Computed values

crystal & symmetry & functional & L* value & CIE a* & b* (CIELAB color) & metric chroma C*ab \\
\hline
orthorhombic La-Mg-In compound La6MgIn5 & #65 & r2SCAN & 81 & -4 & 0.00 & 4 \\
monoclinic Y-Zr-Ni compound Y2Zr3Ni2 & #12 & r2SCAN & 79 & 0.00 & 2 & 2 \\
tetragonal Sc-Mg-Pt compound ScMgPt2 & #123 & r2SCAN & 83 & -1 & 8 & 8 \\
tetragonal Mg-Ru-Sn compound MgRu2Sn & #123 & r2SCAN & 70 & -6 & -10 & 11 \\
hexagonal Sr-Au-Sn compound SrAuSn & #187 & r2SCAN & 77 & 8 & 11 & 14 \\
Y3RhAg2In3 & P-62m & r2SCAN & 77 & 1 & 8 & 8 \\
rhombohedral Y-Rh-Ga compound Y2Rh3Ga & #166 & r2SCAN & 81 & 0.00 & -2 & 2 \\
cubic CaBa2AsO6 & #225 & r2SCAN & 31 & -1 & -4 & 5 \\
tetragonal strontium rhodium germanide SrRh2Ge2 & #139 & r2SCAN & 72 & 4 & -2 & 5 \\
rhombohedral Zr-Mn-Ni compound Zr2Mn3Ni & #166 & r2SCAN & 79 & -2 & 3 & 4 \\
orthorhombic tungsten beryllium boride W4BeB3 & #25 & r2SCAN & 78 & 2 & 2 & 3 \\
cubic Co-Zn-Sn compound Co2ZnSn & #225 & r2SCAN & 74 & -4 & 9 & 10 \\
orthorhombic Cu-Ga compound Cu11Ga & #65 & r2SCAN & 86 & 4 & 9 & 10 \\
monoclinic silver gold telluride AgAuTe & #12 & r2SCAN+rVV10 & 70 & -1 & -2 & 2 \\
tetragonal Sc-Zn-Ga compound Sc5ZnGa4 & #123 & r2SCAN & 80 & 0.00 & 3 & 3 \\
orthorhombic Ba-Ag-Al compound BaAg7Al5 & #44 & r2SCAN & 85 & -1 & 2 & 2 \\
tetragonal pentatungsten trisilicide (W5Si3) & #140 & r2SCAN & 77 & 4 & 2 & 5 \\
orthorhombic W-Mo compound W3Mo5 & #38 & r2SCAN & 80 & 1 & 0.00 & 1 \\
Mg3Pd4Cu & R-3m & r2SCAN & 82 & 0.00 & 5 & 5 \\
tetragonal Ba-Au-Al compound BaAuAl6 & #123 & r2SCAN & 78 & 1 & -5 & 5 \\
tetragonal Sc-Hf-Zr-Rh compound ScHfZrRh & #99 & r2SCAN & 79 & -1 & 7 & 7 \\
CaGa2Al2 & I4/mmm & r2SCAN & 82 & -6 & 1 & 6 \\
HfAl7 & Fm-3m & r2SCAN & 89 & 4 & 4 & 6 \\
tetragonal La-Zr-Au-Al compound La2ZrAu3Al4 & #115 & r2SCAN & 77 & 3 & 3 & 4 \\
tetragonal palladium zinc arsenide Pd12Zn3As & #123 & r2SCAN & 83 & 1 & 1 & 1 \\
hexagonal Ho-Rh-In compound HoRhIn & #189 & r2SCAN & 74 & 1 & -6 & 6 \\
hexagonal Au-Zn-Al compound Au6ZnAl & #187 & r2SCAN & 88 & 2 & 27 & 27 \\
hexagonal gallium tantalum selenide GaTaSe2 & #187 & r2SCAN & 68 & 1 & 3 & 4 \\
LiAg3Ir2O6 & C2/m & r2SCAN & 62 & -1 & -3 & 3 \\
tetragonal Sc-Ag-Sn compound Sc2AgSn & #123 & r2SCAN & 70 & 0.00 & 0.00 & 0.00 \\
monoclinic yttrium ruthenium germanide YRuGe2 & #11 & r2SCAN & 73 & 1 & 2 & 2 \\
tetragonal Sr-Zn-Ga compound Sr2Zn5Ga3 & #115 & r2SCAN & 82 & 6 & 3 & 7 \\